Computed values

| Formula | Symmetry | System | Theory | Remark | Result |
|---|---|---|---|---|---|
| Cmcm SrSn(010) on P63/mmc Sc2O2S(0001) | - | - | r2SCAN+rVV10 | - | shortest interatomic distance across the interface 2.51 Å; interface dipole barrier -0.88 eV |
| HfIr₄Zn₂Sn | No. 123 | - | r²SCAN | - | η of the EFG at Hf 0.00; principal EFG component Vzz at the Sn site -2.51 ×10²¹ V/m²; η of the EFG at Sn 0.00 |
| Sr-hardystonite (Sr₂ZnSi₂O₇) | - | N on the O site, Wyckoff position 2c at (0, 0.5, 0.84) | r2SCAN with HSE06 band edges | further charges may be stable | no. of unpaired e⁻ (charge 0) 1; no. of unpaired e⁻ (charge -1) 0.00 |
| Rb₄In₄Po₃Te | No. 8 | - | r²SCAN | - | a 9.240 Å; length of lattice vector b 11.07 Å; c 10.03 Å; mass density 5.176 g cm⁻³; average nearest-neighbor distance ⟨dNN⟩ 3.239 Å; β (conventional cell) 103.4 deg |
| ordered Mo₀.₅W₀.₅FePt₂ | No. 123 | 2:2 superlattice | LDA | - | enthalpy of formation -0.23 eV atom⁻¹ |
| Hf₃O₃N₂ | No. 63 | - | r²SCAN | - | κ_lat along the a axis at room temperature from the phonon Boltzmann equation in r2SCAN 16.48 W/(m K); κph(300 K) parallel to b from the Peierls–Boltzmann equation at the r²SCAN level 12.36 W/(m K); r2SCAN BTE lattice thermal conductivity along c at room temperature 17.56 W/(m K); Λ50 at room temperature (phonon BTE, r2SCAN) 102.0 nm; isotopically pure average lattice thermal conductivity at room temperature (r2SCAN, BTE) 15.53 W/(m K); 4ph scattering rate Γ_4ph normalised by the total rate for heat-carrying modes at room temperature (BTE with r2SCAN force constants) 5.0 % |
| Rb₂MgCl₄ | No. 139 | - | LDA+U | - | ε∞ (isotropic average) 2.663; directionally averaged long-wavelength refractive index 1.632; birefringence Δn (ne − no) -0.013 |
| SrYPd₁₀ | No. 47 | - | r²SCAN | - | spectral width of the hyperbolic regime 0.00 eV; mean imaginary dielectric constant ε₂ due to interband transitions at wavelengths of 800 to 2500 nm 38 |
| SrRh₂Zn₂ | No. 139 | - | r²SCAN | - | spectral width of the hyperbolic regime 0.00 eV; mean imaginary dielectric constant ε₂ due to interband transitions at wavelengths of 800 to 2500 nm 28 |
| Pb2MgSn2S5 | R-3m | on the lattice of Pb2CdSn2S5 | PET-OMat-S (machine-learned potential) | without LO-TO splitting | top zone-centre optical mode 268 cm^-1 |
| Mg₃Sb₂ (0001) [P-3m1] grown on As₂Te₃ (001) [C2/m] | - | - | r2SCAN+rVV10 | - | interface separation energy 0.56 J/m2; shortest interatomic distance across the interface 2.83 Å; interface dipole barrier -1.02 eV |
| Fe₅O₈ | No. 12 | - | r2SCAN+U | - | effective mass of electrons 2.30 mₑ |
| A15 Nb₃Pt (110) surface | - | - | r²SCAN | - | E_vac − EF 3.99 eV |
| Fe₂TaSi | No. 63 | - | r²SCAN | - | Fe-3d N(EF) per eV per Fe atom 0.74; Ta-5d N(EF) per eV per Ta atom 0.78; Si-3p N(EF) per eV per Si atom 0.14 |
| Mn₅Si₂ | No. 92 | - | r²SCAN | without LO-TO splitting | top zone-centre optical mode 428 cm^-1 |
| CuNiZrTe₃ | No. 12 | - | r²SCAN | - | enthalpy of formation -0.57 eV atom⁻¹ |